* V3Rh [Pm-3n]: PBEsol (remark: doubtful: the average over energy may be far from the value at the Fermi level itself, and can even change the other way) near-Fermi-level density of states (DOS, window half-width ≈ 0.2 eV) 0.770 states/eV per atom
* post-perovskite CaPtO3(010)/orthorhombic AlInN2(010) [wurtzite (10-10)]: r²SCAN+rVV10 work of separation per unit area 2.26 J/m², shortest nearest-neighbor distance across the interface 2.06 Å, interface dipole 2.52 eV